Computed values

HSE06 predicts that Br6CaMnNa2 (R3) has a computed min. direct gap of 5.25 eV.
HSE06 predicts that AsSe2S (P1) has a computed min. direct gap of 1.39 eV and a bandgap calculated with spin–orbit coupling (SOC) of 0.85 eV.